Calculated properties

According to DFT-r2SCAN, YRuF₆ (R3̄) has a 11 component of the elastic stiffness tensor in Voigt notation of 29.3 GPa, a 12 component of the elastic stiffness tensor in Voigt notation of -12.5 GPa, a 13 component of the elastic stiffness tensor in Voigt notation of 13.9 GPa, a 33 component of the elastic stiffness tensor in Voigt notation of 50.6 GPa, a 44 component of the elastic stiffness tensor in Voigt notation of 32.9 GPa and a 14 component of the elastic stiffness tensor in Voigt notation of -17.1 GPa. At the DFT-r2SCAN level, CaAgSn2 (I4/mmm) shows a 11 component of the elastic stiffness tensor in Voigt notation of 92.7 GPa, a 12 component of the elastic stiffness tensor in Voigt notation of 26.2 GPa, a 13 component of the elastic stiffness tensor in Voigt notation of 44.3 GPa, a 33 component of the elastic stiffness tensor in Voigt notation of 65.7 GPa, a 44 component of the elastic stiffness tensor in Voigt notation of 31.7 GPa and a 66 component of the elastic stiffness tensor in Voigt notation of 18.5 GPa. According to DFT-r2SCAN, MnNi₁₂Si₃ (P4/mmm) has a 11 component of the elastic stiffness tensor in Voigt notation of 326 GPa, a 12 component of the elastic stiffness tensor in Voigt notation of 168 GPa, a 13 component of the elastic stiffness tensor in Voigt notation of 173 GPa, a 33 component of the elastic stiffness tensor in Voigt notation of 322 GPa, a 44 component of the elastic stiffness tensor in Voigt notation of 145 GPa and a 66 component of the elastic stiffness tensor in Voigt notation of 140 GPa. At the DFT-r2SCAN level, Mg₃Rh₄Bi (R3̄m) shows a 11 component of the elastic stiffness tensor in Voigt notation of 241 GPa, a 12 component of the elastic stiffness tensor in Voigt notation of 90.3 GPa, a 13 component of the elastic stiffness tensor in Voigt notation of 82.2 GPa, a 33 component of the elastic stiffness tensor in Voigt notation of 250 GPa, a 44 component of the elastic stiffness tensor in Voigt notation of 67.8 GPa and a 14 component of the elastic stiffness tensor in Voigt notation of -8.1 GPa. At the DFT-r2SCAN level, gadolinium pyrogermanate (P1) shows a 44 component of the elastic stiffness tensor in Voigt notation of 49.6 GPa, a 55 component of the elastic stiffness tensor in Voigt notation of 32.2 GPa, a 66 component of the elastic stiffness tensor in Voigt notation of 40.2 GPa, a 14 component of the elastic stiffness tensor in Voigt notation of 3.1 GPa, a 15 component of the elastic stiffness tensor in Voigt notation of -5.7 GPa and a 16 component of the elastic stiffness tensor in Voigt notation of 16.5 GPa. At the r2SCAN+rVV10 level, SrZn₂Bi₂ (P3̄m1) (remark: elastically unstable) shows a 11 component of the elastic stiffness tensor in Voigt notation of 78.4 GPa, a 12 component of the elastic stiffness tensor in Voigt notation of 28.2 GPa, a 13 component of the elastic stiffness tensor in Voigt notation of 26.2 GPa, a 33 component of the elastic stiffness tensor in Voigt notation of 68.6 GPa, a 44 component of the elastic stiffness tensor in Voigt notation of -0.6 GPa and a 14 component of the elastic stiffness tensor in Voigt notation of 0.2 GPa. According to DFT-r2SCAN, ordered Hf₀.₅Zr₀.₅In (P4/mmm) has a 11 component of the elastic stiffness tensor in Voigt notation of 184 GPa, a 12 component of the elastic stiffness tensor in Voigt notation of 54.8 GPa, a 13 component of the elastic stiffness tensor in Voigt notation of 75.5 GPa, a 33 component of the elastic stiffness tensor in Voigt notation of 155 GPa, a 44 component of the elastic stiffness tensor in Voigt notation of 83.9 GPa and a 66 component of the elastic stiffness tensor in Voigt notation of 35.4 GPa. According to DFT-r2SCAN, Ti2Ge3 (Cmce) has a 11 component of the elastic stiffness tensor in Voigt notation of 168 GPa, a 12 component of the elastic stiffness tensor in Voigt notation of 76.5 GPa, a 13 component of the elastic stiffness tensor in Voigt notation of 88.0 GPa, a 22 component of the elastic stiffness tensor in Voigt notation of 220 GPa, a 23 component of the elastic stiffness tensor in Voigt notation of 51.5 GPa and a 33 component of the elastic stiffness tensor in Voigt notation of 233 GPa. According to DFT-r2SCAN, Ag3ScF6 (P6322) (remark: elastically unstable) has a 11 component of the elastic stiffness tensor in Voigt notation of 47.3 GPa, a 12 component of the elastic stiffness tensor in Voigt notation of 55.4 GPa, a 13 component of the elastic stiffness tensor in Voigt notation of 61.0 GPa, a 33 component of the elastic stiffness tensor in Voigt notation of 92.4 GPa and a 44 component of the elastic stiffness tensor in Voigt notation of 11.7 GPa. According to r2SCAN+U, MnGa₂SbO₈ (Cmmm) has a 44 component of the elastic stiffness tensor in Voigt notation of 99.2 GPa, a 55 component of the elastic stiffness tensor in Voigt notation of 109 GPa and a 66 component of the elastic stiffness tensor in Voigt notation of 43.3 GPa. At the r2SCAN+U level, rhombohedral lanthanum nickel manganite shows a 15 component of the elastic stiffness tensor in Voigt notation of 21.5 GPa. According to DFT-r2SCAN, LaNi₂Zn₁₀ (Fmmm) has a 44 component of the elastic stiffness tensor in Voigt notation of 67.9 GPa, a 55 component of the elastic stiffness tensor in Voigt notation of 43.2 GPa and a 66 component of the elastic stiffness tensor in Voigt notation of 23.2 GPa. According to DFT-r2SCAN, Ti2CoB2 (Cmmm) has a 11 component of the elastic stiffness tensor in Voigt notation of 492 GPa, a 12 component of the elastic stiffness tensor in Voigt notation of 72.2 GPa, a 13 component of the elastic stiffness tensor in Voigt notation of 118 GPa, a 22 component of the elastic stiffness tensor in Voigt notation of 385 GPa, a 23 component of the elastic stiffness tensor in Voigt notation of 129 GPa and a 33 component of the elastic stiffness tensor in Voigt notation of 368 GPa. According to DFT-r2SCAN, WRu₃ (Pm3̄m) has a 11 component of the elastic stiffness tensor in Voigt notation of 487 GPa, a 12 component of the elastic stiffness tensor in Voigt notation of 258 GPa and a 44 component of the elastic stiffness tensor in Voigt notation of 241 GPa. At the DFT-r2SCAN level, TlCr2V3S8 (Cm) shows a 46 component of the elastic stiffness tensor in Voigt notation of 9.9 GPa. According to r2SCAN+rVV10, C₁₈H₃₂N₄O₄ (P1̄) has a 24 component of the elastic stiffness tensor in Voigt notation of -1.2 GPa, a 25 component of the elastic stiffness tensor in Voigt notation of -2.6 GPa, a 26 component of the elastic stiffness tensor in Voigt notation of 3.3 GPa, a 34 component of the elastic stiffness tensor in Voigt notation of 2.4 GPa, a 35 component of the elastic stiffness tensor in Voigt notation of -3.7 GPa and a 36 component of the elastic stiffness tensor in Voigt notation of -0.5 GPa.